Computed values

r2SCAN meta-GGA predicts that Ni<sub>3</sub>Pd<sub>3</sub>Se<sub>8</sub> [R-3m] has a Ni 3d PDOS at E<sub>F</sub> (states/eV/Ni atom) of 0.76, a Pd 4d PDOS at E<sub>F</sub> (states/eV/Pd atom) of 0.31 and a Se 4p PDOS at E<sub>F</sub> (states/eV/Se atom) of 0.48.
r2SCAN meta-GGA predicts that YPdIn<sub>2</sub> [I4mm] has an Y 4d PDOS at E<sub>F</sub> (states/eV/Y atom) of 0.57, a Pd 4d PDOS at E<sub>F</sub> (states/eV/Pd atom) of 0.14, an In 5s PDOS at E<sub>F</sub> (states/eV/In atom) of 0.027 and an In 5p PDOS at E<sub>F</sub> (states/eV/In atom) of 0.29.
r2SCAN meta-GGA predicts that ZnMn<sub>4</sub>Se<sub>8</sub> [F-43m] has a Zn 3d PDOS at E<sub>F</sub> (states/eV/Zn atom) of 0.008, a Mn 3d PDOS at E<sub>F</sub> (states/eV/Mn atom) of 0.32 and a Se 4p PDOS at E<sub>F</sub> (states/eV/Se atom) of 0.36.
r2SCAN meta-GGA gives La<sub>2</sub>Y<sub>2</sub>Ru [C2/m] a La 5d PDOS at E<sub>F</sub> (states/eV/La atom) of 0.94, a La 4f PDOS at E<sub>F</sub> (states/eV/La atom) of 0.097, an Y 4d PDOS at E<sub>F</sub> (states/eV/Y atom) of 0.87 and a Ru 4d PDOS at E<sub>F</sub> (states/eV/Ru atom) of 0.22.
r2SCAN meta-GGA gives Ag<sub>7</sub>Zn<sub>5</sub> [C2/m] an Ag 4d PDOS at E<sub>F</sub> (states/eV/Ag atom) of 0.036 and a Zn 3d PDOS at E<sub>F</sub> (states/eV/Zn atom) of 0.005.
r2SCAN meta-GGA gives LaNi<sub>3</sub>Zn<sub>9</sub> [C2/m] a La 5d PDOS at E<sub>F</sub> (states/eV/La atom) of 1.45, a La 4f PDOS at E<sub>F</sub> (states/eV/La atom) of 0.072, a Ni 3d PDOS at E<sub>F</sub> (states/eV/Ni atom) of 0.57 and a Zn 3d PDOS at E<sub>F</sub> (states/eV/Zn atom) of 0.011.
r2SCAN meta-GGA predicts that Au<sub>2</sub>InSb [R-3m] has an Au 5d PDOS at E<sub>F</sub> (states/eV/Au atom) of 0.11, an In 5s PDOS at E<sub>F</sub> (states/eV/In atom) of 0.11, an In 5p PDOS at E<sub>F</sub> (states/eV/In atom) of 0.40, a Sb 5s PDOS at E<sub>F</sub> (states/eV/Sb atom) of 0.038 and a Sb 5p PDOS at E<sub>F</sub> (states/eV/Sb atom) of 0.80.
r2SCAN meta-GGA gives LiHo4Ge4 [Pnma] a Ho 5d PDOS at E<sub>F</sub> (states/eV/Ho atom) of 0.61, a Ge 4s PDOS at E<sub>F</sub> (states/eV/Ge atom) of 0.009 and a Ge 4p PDOS at E<sub>F</sub> (states/eV/Ge atom) of 0.16.
r2SCAN meta-GGA gives Ta<sub>5</sub>Si<sub>3</sub>B [P6<sub>3</sub>/mcm] a Ta 5d PDOS at E<sub>F</sub> (states/eV/Ta atom) of 0.57, a Si 3p PDOS at E<sub>F</sub> (states/eV/Si atom) of 0.095 and a B 2p PDOS at E<sub>F</sub> (states/eV/B atom) of 0.13.
r2SCAN meta-GGA gives BaIn3Sn2 [C2/m] a Ba 5d PDOS at E<sub>F</sub> (states/eV/Ba atom) of 0.31, an In 5s PDOS at E<sub>F</sub> (states/eV/In atom) of 0.099, an In 5p PDOS at E<sub>F</sub> (states/eV/In atom) of 0.22, a Sn 5s PDOS at E<sub>F</sub> (states/eV/Sn atom) of 0.060 and a Sn 5p PDOS at E<sub>F</sub> (states/eV/Sn atom) of 0.26.
r2SCAN meta-GGA predicts that Mn<sub>2</sub>Zn<sub>6</sub>Ga [Fmmm] has a Mn 3d PDOS at E<sub>F</sub> (states/eV/Mn atom) of 0.71, a Zn 3d PDOS at E<sub>F</sub> (states/eV/Zn atom) of 0.008, a Ga 4s PDOS at E<sub>F</sub> (states/eV/Ga atom) of 0.053 and a Ga 4p PDOS at E<sub>F</sub> (states/eV/Ga atom) of 0.28.
r2SCAN meta-GGA gives ZrNbMo [I4mm] a Zr 4d PDOS at E<sub>F</sub> (states/eV/Zr atom) of 0.94, a Nb 4d PDOS at E<sub>F</sub> (states/eV/Nb atom) of 0.95 and a Mo 4d PDOS at E<sub>F</sub> (states/eV/Mo atom) of 1.24.
r2SCAN meta-GGA gives BaMgIn<sub>2</sub>Al [I-4m2] a Ba 5d PDOS at E<sub>F</sub> (states/eV/Ba atom) of 0.46, an In 5s PDOS at E<sub>F</sub> (states/eV/In atom) of 0.022, an In 5p PDOS at E<sub>F</sub> (states/eV/In atom) of 0.38 and an Al 3p PDOS at E<sub>F</sub> (states/eV/Al atom) of 0.18.
r2SCAN meta-GGA predicts that CaLa<sub>2</sub>Co<sub>4</sub>Ga<sub>2</sub> [C2/m] has a Ca 3d PDOS at E<sub>F</sub> (states/eV/Ca atom) of 0.14, a La 5d PDOS at E<sub>F</sub> (states/eV/La atom) of 0.42, a La 4f PDOS at E<sub>F</sub> (states/eV/La atom) of 0.056, a Co 3d PDOS at E<sub>F</sub> (states/eV/Co atom) of 0.40, a Ga 4s PDOS at E<sub>F</sub> (states/eV/Ga atom) of 0.023 and a Ga 4p PDOS at E<sub>F</sub> (states/eV/Ga atom) of 0.37.
r2SCAN+rVV10 predicts that NbNi<sub>2</sub>TeSe<sub>2</sub> [P2<sub>1</sub>/m] has a Ni 3d PDOS at E<sub>F</sub> (states/eV/Ni atom) of 0.51, a Nb 4d PDOS at E<sub>F</sub> (states/eV/Nb atom) of 0.39, a Te 5s PDOS at E<sub>F</sub> (states/eV/Te atom) of 0.009, a Te 5p PDOS at E<sub>F</sub> (states/eV/Te atom) of 0.37 and a Se 4p PDOS at E<sub>F</sub> (states/eV/Se atom) of 0.17.
r2SCAN meta-GGA predicts that Fe3Rh4Al [Pmmm] has a Fe 3d PDOS at E<sub>F</sub> (states/eV/Fe atom) of 1.15, a Rh 4d PDOS at E<sub>F</sub> (states/eV/Rh atom) of 0.24 and an Al 3p PDOS at E<sub>F</sub> (states/eV/Al atom) of 0.11.